DFT results

Compound  Symmetry  Theory  Result
Pd2 Pt2 S1 Se1 Te6  Cm, No. 8  SCAN+rVV10  volume of the unit cell 538.2 Å³; number of formula units Z 2
Ag2 Li1 O4 V1  C2221, No. 20  r2SCAN  unit-cell volume (Z = 4) 433.6 Å³; volume per atom 13.55 Å³
Mo3 S6 Te2 Zr1  P3m1, No. 156  HSE06+D3(BJ)  unit cell volume (12 atoms) 229.0 Å³
Cu3In  Pm-3m  PBE  volume of the unit cell 57.59 Å³; number of formula units Z 1
wurtzite SiC  -  AM05  unit cell volume 41.33 Å³; number of formula units Z 2
NaSnH  P21/m  PBEsol+SOC  unit-cell volume (6 atoms) 125.5 Å³
Br3 Cl1 Ge1 Na2  Amm2, No. 38  PBEsol  cell volume V 396.6 Å³; number of formula units Z 2
Ti6Rh7Al16  Fm-3m  PBEsol  unit-cell volume 1733 Å³; number of formula units Z 4
Au2 Ca1 Sr1  Fm-3m, No. 225  PBEsol  volume of the conventional unit cell 395.3 Å³; number of formula units Z 4
C1 V3 Zr3  Fd-3m, No. 227  r2SCAN  cell volume V 1860 Å³; number of atoms in the cell 112
MgZn3Po4  P-43m  HISS  volume of the unit cell (8 atoms) 261.6 Å³
TaNbP4  Cm  PET-OMat-S (machine-learned potential)  unit cell volume 194.5 Å³; number of formula units Z 2; volume per atom 16.21 Å³